We ran r2SCAN+U+rVV10 on (NH₄)₂Mn(SO₄)F₃ (space group No. 14) and found that its electric field gradient (EFG) Vzz at sulfur nuclei is 2.52 ×10²¹ V/m², its quadrupole asymmetry parameter for sulfur is 0.72, its S quadrupolar coupling constant CQ (absolute value) is 4.24 MHz and its max. NQR freq. (S) is 2.29 MHz.
When BaYCuTeSe2 (space group Cmcm) is calculated with r2SCAN+rVV10, the electric field gradient (EFG) Vzz at barium nuclei is 3.33 ×10²¹ V/m², the quadrupole asymmetry parameter for barium is 0.88, the Ba quadrupolar coupling constant CQ (absolute value) is 19.0 MHz, the max. NQR freq. (Ba) is 10.7 MHz, the electric field gradient (EFG) Vzz at yttrium nuclei is -1.41 ×10²¹ V/m² and the quadrupole asymmetry parameter for yttrium is 0.55.
When TlZnScF₆ (space group No. 74) is calculated with r2SCAN, the electric field gradient (EFG) Vzz at thallium nuclei is -14.7 ×10²¹ V/m², the quadrupole asymmetry parameter for thallium is 0.21, the electric field gradient (EFG) Vzz at zinc nuclei is -3.08 ×10²¹ V/m², the quadrupole asymmetry parameter for zinc is 0.03, the Zn quadrupolar coupling constant CQ (absolute value) is 9.07 MHz and the max. NQR freq. (Zn) is 2.72 MHz.
We ran r2SCAN on K₃LuSi₂O₇ (space group No. 194) and found that its electric field gradient (EFG) Vzz at lutetium nuclei is -3.38 ×10²¹ V/m², its quadrupole asymmetry parameter for lutetium is 0.00, its Lu quadrupolar coupling constant CQ (absolute value) is 285 MHz, its max. NQR freq. (Lu) is 61.1 MHz, its electric field gradient (EFG) Vzz at silicon nuclei is 2.52 ×10²¹ V/m² and its quadrupole asymmetry parameter for silicon is 0.00.